## hexagonal MgMn3Ru3As4 in P-6m2
r²SCAN results
first-neighbor distance r(Ru–As): 2.43 Å
first-neighbor distance r(Mn–As): 2.57 Å
first-neighbor distance r(Mg–As): 2.87 Å

## Mn3Si5 in P-4n2
r²SCAN results
mean atoms-in-molecules (AIM) basin volume for Mn: 11.0 Å³
mean atoms-in-molecules (AIM) basin volume for Si: 12.4 Å³

## monoclinic Ca2AgP in P2_1/m
r²SCAN results
energy above the convex hull: 105 meV/atom
cohesive energy of the solid: 3.44 eV atom⁻¹
D_calc: 3.79 g/cm3

## Ir19Al17Si25 in Cm
r²SCAN results
D_calc: 8.68 g/cm3
cohesive energy of the solid: 5.78 eV atom⁻¹
DOS at the Fermi level: 0.26 per eV per atom

## InGaS3 in Cmc21, -1.5% biaxial strain in the (010) plane
PET-OMat-S+D3(BJ) (machine-learned potential) results
remark: without LO-TO splitting
highest-frequency Γ mode without LO–TO splitting: 388 cm-1

## WRu7 in P-6m2, at 300 K
r²SCAN results
median phonon MFP for thermal transport: 30 nm
v_median of heat-carrying phonons: 2.3 km s⁻¹
median τ of heat-carrying phonons: 15 ps

## orthorhombic CsErZnSe3 in Cmcm, Zr replacing Er, in the growth environment that most promotes this defect
r2SCAN+rVV10 with HSE06 band edges results
formation energy (EF = Eg/2): 0.09 eV

## orthorhombic strontium indium oxide (SrIn2O4) in Pnma, (1 0 1) surface
r²SCAN results
E_surf: 1.37 J/m^2